Simulation summary

Calculations on AlO3Y in No. 74 (-3% strain applied along the [100] axis) with HSE06+BSE yield a refractive index at 589 nm with excitons of 2.066. As measured, unstrained AlO3Y (Pnma) has a refractive index of 1.95 (298 K, Ce-activated).
With HSE06+BSE, we obtain for c-BN (+3.6% strain applied along the [111] axis) a refractive index at 589 nm with excitons of 2.253. Experimentally, unstrained BN (cubic (zincblende), F-43m) has a refractive index of 2.117 (at 589 nm, 300 K).
With G0W0+BSE, we obtain for CaH6RuSr in No. 216 a refractive index at 589 nm with excitons of 2.115.
Calculations on Ba2MgS4Sr in No. 10 with HSE06+BSE yield a refractive index at 589 nm with excitons of 2.491.
Calculations on InScGe2O7 in C2 with HSE06+BSE yield a refractive index at 589 nm with excitons of 2.023.
With HSE06+BSE, we obtain for RhC6N6H3 in No. 162 ((0001) biaxial strain, ε = -2.4%) a refractive index at 589 nm with excitons of 1.779.
With G0W0+BSE, we obtain for K2NaIrH6 in Fm-3m a refractive index at 589 nm with excitons of 1.895.
Calculations on cubic O3SrTi in No. 221 (shear strain of +1.12% between the [110] and [001] directions) with HSE06+BSE yield a refractive index at 589 nm with excitons of 2.522. Measurements on unstrained O3SrTi (cubic, Pm-3m) find a refractive index of 2.38 (at 656.3 nm).
Calculations on B5N4P in No. 82 with HSE06+BSE yield a refractive index at 589 nm with excitons of 2.401.
With HSE06+BSE, we obtain for O8Pb2Zr3 in No. 12 a refractive index at 589 nm with excitons of 2.340.
With HSE06+BSE, we obtain for Ge5HfN8 in No. 82 a refractive index at 589 nm with excitons of 2.427.
With HSE06+BSE, we obtain for ordered Ga0.5Al0.5N in No. 129 (P = 10 GPa) a refractive index at 589 nm with excitons of 2.390.